FeRh2 (space group P-3m1) by DFT (r2SCAN) => imaginary part of the interband dielectric function at 0.5 eV 143, imaginary part of the interband dielectric function at 0.75 eV 98, imaginary part of the interband dielectric function at 1 eV 58, imaginary part of the interband dielectric function at 1.25 eV 50, imaginary part of the interband dielectric function at 1.5 eV 45, imaginary part of the interband dielectric function at 2 eV 30
TiCo4Al (space group F-43m) by DFT (r2SCAN) => imaginary part of the interband dielectric function at 3 eV 18, imaginary part of the interband dielectric function at 5 eV 8.4
Y2IrGa8 (space group P4/mmm) by DFT (r2SCAN) => imaginary part of the interband dielectric function at 3 eV 16, imaginary part of the interband dielectric function at 5 eV 8.2
Ni2RuIrAl4 (space group R-3m) by DFT (r2SCAN) => imaginary part of the interband dielectric function at 3 eV 10, imaginary part of the interband dielectric function at 5 eV 5.5
IrPd2Zn3Ga3 (space group P-62m) by DFT (r2SCAN) => imaginary part of the interband dielectric function at 0.5 eV 87, imaginary part of the interband dielectric function at 0.75 eV 67, imaginary part of the interband dielectric function at 1 eV 33, imaginary part of the interband dielectric function at 1.25 eV 32, imaginary part of the interband dielectric function at 1.5 eV 28, imaginary part of the interband dielectric function at 2 eV 19
Y3NiAl3Sn2 (space group P-62m) by DFT (r2SCAN) => imaginary part of the interband dielectric function at 3 eV 17, imaginary part of the interband dielectric function at 5 eV 8.4
LaMgCuGa2 (space group I-4m2) by DFT (r2SCAN) => imaginary part of the interband dielectric function at 0.5 eV 36, imaginary part of the interband dielectric function at 0.75 eV 34, imaginary part of the interband dielectric function at 1 eV 22, imaginary part of the interband dielectric function at 1.25 eV 16, imaginary part of the interband dielectric function at 1.5 eV 19, imaginary part of the interband dielectric function at 2 eV 16
Sr3Mg7Zn2 (space group R-3m) by DFT (r2SCAN) => imaginary part of the interband dielectric function at 0.5 eV 130, imaginary part of the interband dielectric function at 0.75 eV 56, imaginary part of the interband dielectric function at 1 eV 39, imaginary part of the interband dielectric function at 1.25 eV 19, imaginary part of the interband dielectric function at 1.5 eV 12, imaginary part of the interband dielectric function at 2 eV 9.2
LiAcSi (space group P63/mmc) by DFT (r2SCAN) => imaginary part of the interband dielectric function at 3 eV 9.8, imaginary part of the interband dielectric function at 5 eV 6.7
PdZnAl4 (space group I4_1/amd) by DFT (r2SCAN) => imaginary part of the interband dielectric function at 0.5 eV 61, imaginary part of the interband dielectric function at 0.75 eV 26, imaginary part of the interband dielectric function at 1 eV 11, imaginary part of the interband dielectric function at 1.25 eV 6.7, imaginary part of the interband dielectric function at 1.5 eV 6.6, imaginary part of the interband dielectric function at 2 eV 8.9
Ca2Y2In3 (space group R-3m) by DFT (r2SCAN) => imaginary part of the interband dielectric function at 3 eV 11, imaginary part of the interband dielectric function at 5 eV 4.5
Cu3Ag (space group C2/m) by DFT (r2SCAN) => imaginary part of the interband dielectric function at 3 eV 6.2, imaginary part of the interband dielectric function at 5 eV 4.8
SrZn2GeSi (space group I4mm) by DFT (r2SCAN) => imaginary part of the interband dielectric function at 3 eV 22, imaginary part of the interband dielectric function at 5 eV 7.8
HfFe4Sb (space group F-43m) by DFT (r2SCAN) => imaginary part of the interband dielectric function at 3 eV 18, imaginary part of the interband dielectric function at 5 eV 8.8
D024 ZrPt3 (space group P6_3/mmc) by DFT (r2SCAN) => imaginary part of the interband dielectric function at 0.5 eV 12, imaginary part of the interband dielectric function at 0.75 eV 18, imaginary part of the interband dielectric function at 1 eV 21, imaginary part of the interband dielectric function at 1.25 eV 29, imaginary part of the interband dielectric function at 1.5 eV 30, imaginary part of the interband dielectric function at 2 eV 30
Fe6CoPd (space group R-3m) by DFT (r2SCAN) => imaginary part of the interband dielectric function at 0.5 eV 38, imaginary part of the interband dielectric function at 0.75 eV 57, imaginary part of the interband dielectric function at 1 eV 44, imaginary part of the interband dielectric function at 1.25 eV 29, imaginary part of the interband dielectric function at 1.5 eV 24, imaginary part of the interband dielectric function at 2 eV 20
Zn2Ga6Sn (space group C2/m) by DFT (r2SCAN) => imaginary part of the interband dielectric function at 0.5 eV 174, imaginary part of the interband dielectric function at 0.75 eV 104, imaginary part of the interband dielectric function at 1 eV 74, imaginary part of the interband dielectric function at 1.25 eV 73, imaginary part of the interband dielectric function at 1.5 eV 56, imaginary part of the interband dielectric function at 2 eV 30
AgAl4 (space group I4/mmm) by DFT (r2SCAN) => imaginary part of the interband dielectric function at 3 eV 9.8, imaginary part of the interband dielectric function at 5 eV 1.8
YNi3Ga2 (space group P-62m) by DFT (r2SCAN) => imaginary part of the interband dielectric function at 0.5 eV 114, imaginary part of the interband dielectric function at 0.75 eV 57, imaginary part of the interband dielectric function at 1 eV 30, imaginary part of the interband dielectric function at 1.25 eV 23, imaginary part of the interband dielectric function at 1.5 eV 19, imaginary part of the interband dielectric function at 2 eV 17
LaZnZr2N4 (space group Cmcm) by DFT (r2SCAN) => imaginary part of the interband dielectric function at 0.5 eV 1.5, imaginary part of the interband dielectric function at 0.75 eV 2.7, imaginary part of the interband dielectric function at 1 eV 3.8, imaginary part of the interband dielectric function at 1.25 eV 7.8, imaginary part of the interband dielectric function at 1.5 eV 8.2, imaginary part of the interband dielectric function at 2 eV 3.5
Hf8Rh2O (space group C2/m) by DFT (r2SCAN) => imaginary part of the interband dielectric function at 0.5 eV 74, imaginary part of the interband dielectric function at 0.75 eV 53, imaginary part of the interband dielectric function at 1 eV 41, imaginary part of the interband dielectric function at 1.25 eV 29, imaginary part of the interband dielectric function at 1.5 eV 25, imaginary part of the interband dielectric function at 2 eV 22
NbW2Cr (space group F-43m) by DFT (r2SCAN) => imaginary part of the interband dielectric function at 0.5 eV 55, imaginary part of the interband dielectric function at 0.75 eV 41, imaginary part of the interband dielectric function at 1 eV 41, imaginary part of the interband dielectric function at 1.25 eV 42, imaginary part of the interband dielectric function at 1.5 eV 28, imaginary part of the interband dielectric function at 2 eV 24
KNiAs (space group C2/m) by r2SCAN+rVV10 => imaginary part of the interband dielectric function at 3 eV 4.7, imaginary part of the interband dielectric function at 5 eV 4.2
Sc2Zr3TaN6 (space group C2/m) by DFT (r2SCAN) => imaginary part of the interband dielectric function at 3 eV 0.85, imaginary part of the interband dielectric function at 5 eV 5.6